| Crystal | Symmetry | System | Theory | Lowest Γ-point phonon frequency excluding acoustic modes (imaginary reported as negative) [cm⁻¹] |
|---|---|---|---|---|
| Ni3AgAu2In6 | R-3 | +4.5% equibiaxial strain in (0001), other strain components zero | DFT-PBEsol | 55.53 |